Calculated properties

high-pressure rhombohedral ClKO3
functional: r2SCAN
cell volume (hexagonal axes, 15 atoms): 238.7 Å³
volume per atom: 15.91 Å³

chalcopyrite As2CdGe
functional: PET-OMAD-S (machine-learned potential)
cell volume: 400.3 Å³
number of formula units Z: 4
volume per atom: 25.02 Å³

H4K2Pt (I4/mmm)
functional: MACE-MPA-0 (machine-learned potential)
cell volume (Z = 2): 262.0 Å³

Pd4SnU (F-43m)
functional: MACE-MPA-0 (machine-learned potential)
cell volume (24 atoms): 442.9 Å³

Yb3Au4 (R-3)
functional: r2SCAN
cell volume (hexagonal axes): 940.4 Å³
number of atoms in the cell: 42

Br7Ca3Cs3H2 (P4/mmm)
functional: r2SCAN+rVV10
cell volume (15 atoms): 481.1 Å³
volume per atom: 32.07 Å³

SbSc2 (P4/nmm)
functional: r2SCAN
cell volume (6 atoms): 139.0 Å³
volume per atom: 23.16 Å³

Ga2In3P4Sb (Cm)
functional: PET-OMAD-S (machine-learned potential)
cell volume (20 atoms): 495.7 Å³